First-principles data

According to DFT (PBEsol), Ba2RuTlO6 [Fm-3m] (remark: not the ground state; without LO-TO splitting) has a highest-frequency Γ mode without LO–TO splitting of 719 cm^-1.